Simulation summary

At the r²SCAN+rVV10 level, KLi2AcSb2 [P-3m1, No. 164] shows a computed minimum vertical gap between the valence and conduction bands of 1.52 eV and a computed band gap with SOC of 0.83 eV.

At the HSE06+SOC level, conduction electrons in rhombohedral potassium niobate shows a Seebeck coefficient (1e+18 cm⁻³ doping, 300 K) of -577 μV K⁻¹, a Seebeck coefficient (1e+19 cm⁻³ doping, 300 K) of -380 μV K⁻¹, a Seebeck coefficient (1e+20 cm⁻³ doping, 300 K) of -201 μV K⁻¹ and a Seebeck coefficient (1e+21 cm⁻³ doping, 300 K) of -85 μV K⁻¹.

At the r²SCAN+rVV10 level, Al4(P2S6)3 [C2, No. 5] (at 300 K) shows a median mean free path (MFP) of heat-conducting phonons of 81 nm, a median group velocity vg of the heat carriers of 3.7 km/s and a median τph (heat carriers) of 19 ps.

According to G0W0@r²SCAN, MnGeO4 [I41md, No. 109] (start: r²SCAN) has a spin splitting of the conduction band edge (r2SCAN+G0W0) of 0.00 eV and a quasiparticle spin splitting of the VB edge in r²SCAN-based G_0W_0 of 0.00 eV.